First-principles data

ZrVMo2N4 in P3m1; PBEsol+DMFT; electronic specific heat coefficient: 15.272 mJ/(mol K²)
PbVO3 in Pnma, in the CaVO3 lattice; PBEsol+DMFT; electronic specific heat coefficient: 6.860 mJ/(mol K²)
Ta2NbSiC4 in P3m1; PBEsol+DMFT; electronic specific heat coefficient: 9.384 mJ/(mol K²)
Pd3Te2 in Ibam; PBEsol+DMFT; electronic specific heat coefficient: 6.340 mJ/(mol K²)